{"formula": "Ba2AuZnSn2", "sg": "P-6m2", "xc": "DFT (r2SCAN)", "CIELAB lightness L*": 74, "colour parameter a*": -3, "CIELAB b*": 23, "CIE 1976 a,b chroma": 23}
{"formula": "Cu4 Si2 Ti3(10-10) surface", "sg": "P-62m", "case": "10.5 Å thick film", "xc": "DFT-PBEsol", "density of states within about 0.2 eV of the Fermi energy [states/eV per atom]": 0.665}
{"formula": "TiZrCu", "sg": "I4/mmm", "case": "substitutionally disordered alloy", "xc": "DFT (r2SCAN)", "alloy formation energy relative to the end members [meV atom⁻¹]": 35.1, "interaction parameter Ω [eV per shared site]": 0.211, "ρ_calc [g/cm3]": 6.49, "excess volume relative to Vegard's law [%]": 0.6}
{"formula": "Hf1 V14 W1", "sg": "Cmmm", "xc": "DFT (r2SCAN)", "cell volume per atom [A^3/atom]": 14.2}
{"formula": "RbV5S8", "sg": "Cm", "case": "at 600 K", "xc": "DFT (r2SCAN)", "phonon frequency below which 50% of the heat is carried for a grain size of 100 nm [cm-1]": 67, "phonon frequency below which 90% of the heat is carried for a grain size of 100 nm [cm-1]": 170}
{"formula": "Li1 O3 Ta1", "sg": "P-1", "case": "at T = 300 K", "xc": "DFT (r2SCAN)", "κL,a [W/(m·K)]": 5.9, "phonon thermal conductivity along b [W/(m·K)]": 3.4, "c-axis lattice thermal conductivity [W/(m·K)]": 7.4, "expt.": "Li1 O3 Ta1 (R3c): thermal conductivity = 4.4 W/(m K) (298 K); Li1 O3 Ta1 (trigonal, R3c): thermal conductivity = 4.4 W/(m K)"}
{"formula": "Mg1 O10 V5", "sg": "P1", "xc": "r2SCAN+U", "V–O nearest-neighbor distance [Å]": 1.71, "Mg–O nearest-neighbor distance [Å]": 1.97}
{"formula": "Ag1 S5 Sr2 U1", "sg": "Cmc2_1", "xc": "r2SCAN+rVV10", "VB1–VB2 splitting in the spin channel of the VBM [eV]": 0.11}
{"formula": "Al2Te2Se", "sg": "Imm2", "xc": "r2SCAN+rVV10", "dω_max/dP [cm-1/GPa]": 5.6, "mode Grüneisen parameter of the highest-frequency phonon": 0.40, "minimum mode Grüneisen parameter γ_min (ω ≥ 50 cm-1)": -0.1, "B [GPa]": 29}
{"formula": "Sc4Ir3Ag", "sg": "R-3m", "xc": "DFT (r2SCAN)", "mean imaginary dielectric constant ε₂ due to interband transitions at wavelengths of 800 to 2500 nm": 40}
{"formula": "As1 B2 P1", "sg": "Pmc2_1", "xc": "RPA@r2SCAN", "E_form [eV atom⁻¹]": -0.31}
{"formula": "BaAu4In", "sg": "C2/m", "xc": "DFT (r2SCAN)", "absolute value of the nuclear quadrupole coupling constant of indium [MHz]": 99.2, "highest-frequency In NQR line [MHz]": 15.9}